{"formula": "NbCoSi", "sg": "F-43m", "xc": "GGA-PBEsol", "calculated smallest direct gap [eV]": 1.143}
{"formula": "C7H9NO2Se", "sg": "No. 1", "xc": "HSE06+D3(BJ)", "calculated smallest direct gap [eV]": 5.157}
{"formula": "KLiZn3O4", "sg": "No. 8", "case": "under biaxial strain of +1.5% in the (001) plane, other dimensions fixed", "xc": "SG4", "calculated smallest direct gap [eV]": 1.528}
{"formula": "In2AlSb3", "sg": "No. 44", "xc": "HSE06@PBE", "calculated smallest direct gap [eV]": 0.778}